Computed values

Task: estimate the r²SCAN+rVV10 with HSE06 band edges result for the P4₂/mnm SnO₂(110)/P4₂/mnm TiO₂(100) heterojunction, lattice match 2.
Answer: valence band discontinuity ΔEv (positive if higher in the film) -0.644 eV and conduction band discontinuity ΔEc (positive if higher in the film) -1.17 eV

Q: What does r²SCAN+rVV10 with HSE06 band edges give for the P6₃mc PbI₂(0001) [4H polytype]/F4̄3m GaAs(111)B heterojunction?
A: The valence band discontinuity ΔEv (positive if higher in the film) is -2.43 eV and the conduction band discontinuity ΔEc (positive if higher in the film) is -1.54 eV.

Q: What does r²SCAN+rVV10 with HSE06 band edges give for the I4̄2d ZnGeP₂(110)/I4̄2d CuGaSe₂(110) heterojunction?
A: The valence band discontinuity ΔEv (positive if higher in the film) is -0.0286 eV and the conduction band discontinuity ΔEc (positive if higher in the film) is 0.475 eV.

Q: What does r²SCAN+rVV10 with HSE06 band edges give for Fm-3m ThO2(111) on P-3m1 Ac2O3(0001)?
A: The valence band discontinuity ΔEv (positive if higher in the film) is 0.0529 eV and the conduction band discontinuity ΔEc (positive if higher in the film) is 1.20 eV.

Q: What does r²SCAN+rVV10 with HSE06 band edges give for the C2/c LaNbO₄(221̄)/Fd3̄m Si(111) heterojunction?
A: The valence band discontinuity ΔEv (positive if higher in the film) is -3.98 eV and the conduction band discontinuity ΔEc (positive if higher in the film) is 0.167 eV.

Q: What does r²SCAN+rVV10 with HSE06 band edges give for the Fddd RuAl₂(101)/Pmc2₁ AlGaN₂(100) [wurtzite (11-20)] heterojunction?
A: The valence band discontinuity ΔEv (positive if higher in the film) is 2.35 eV and the conduction band discontinuity ΔEc (positive if higher in the film) is -1.44 eV.

Task: estimate the r²SCAN+rVV10 with HSE06 band edges result for the R3̄m B(112̄0)/I4/mmm Ca₄P₂O(101) heterojunction.
Answer: valence band discontinuity ΔEv (positive if higher in the film) 1.23 eV and conduction band discontinuity ΔEc (positive if higher in the film) 1.25 eV

Q: What does r²SCAN+rVV10 with HSE06 band edges give for the R3̄ ZnPdF₆(0001)/R3̄m Ba₃As₂O₈(0001) heterojunction?
A: The valence band discontinuity ΔEv (positive if higher in the film) is -1.47 eV and the conduction band discontinuity ΔEc (positive if higher in the film) is -3.84 eV.

Q: What does r²SCAN+rVV10 with HSE06 band edges give for the P3̄m1 CaCd₂P₂(101̄1)/Pmc2₁ ScAlN₂(110) [wurtzite (10-10)] heterojunction?
A: The valence band discontinuity ΔEv (positive if higher in the film) is 1.60 eV and the conduction band discontinuity ΔEc (positive if higher in the film) is -0.993 eV.

Q: What does r²SCAN+rVV10 with HSE06 band edges give for F-43m InP(111)B on P-3m1 CaCd2P2(0001)?
A: The valence band discontinuity ΔEv (positive if higher in the film) is -0.805 eV and the conduction band discontinuity ΔEc (positive if higher in the film) is -1.04 eV.

Task: estimate the DFT-HSE06 result for the I4̄2d CdSiAs₂(101)/I4̄2d CdSnP₂(101) heterojunction (remark: not checked against measurements).
Answer: valence band discontinuity ΔEv (positive if higher in the film) 0.20 eV and conduction band discontinuity ΔEc (positive if higher in the film) 0.46 eV

Q: What does r²SCAN+rVV10 with HSE06 band edges give for the P4/nmm NaMgAs(101)/Pm3̄m SrTiO₃(100) heterojunction, lattice match 2?
A: The valence band discontinuity ΔEv (positive if higher in the film) is 2.58 eV and the conduction band discontinuity ΔEc (positive if higher in the film) is 1.00 eV.